Simulation summary

α-PbO2-type germanium oxide, Pt on the Ge site, sublattice concentration 1/16 | r²SCAN+rVV10 | substitution energy 3.89 eV